Calculated properties

Compound; Symmetry; System; Method; Remark; Thermopower S with 1e+18 carriers/cm³ at room temperature [μV K⁻¹]; Thermopower S with 1e+19 carriers/cm³ at room temperature [μV K⁻¹]; Thermopower S with 1e+20 carriers/cm³ at room temperature [μV K⁻¹]; Thermopower S with 1e+21 carriers/cm³ at room temperature [μV K⁻¹]
Ba₂CaIn₂O₆; No. 139; hole-type charge carriers; HSE06 with spin–orbit coupling; -; 532; 335; 147; 36
NaCl-type samarium bismuthide; -; hole-type charge carriers; r2SCAN with spin–orbit coupling; The undoped crystal's own electrons and holes change the coefficient by 10 μV/K or more up to 10²¹ per cm³ at 300 K, up to 10²¹ at 600 K and up to 10²¹ at 900 K, and the second set's often at heavier doping and lower temperature too. Those values, of which some even have their sign reversed, hang on the overlap, and on giving electrons and holes the same relaxation time. r2SCAN can close a real gap. In the DFT code and without spin-orbit coupling, HSE06 gives these bands no gap; -9; -9; -8; 1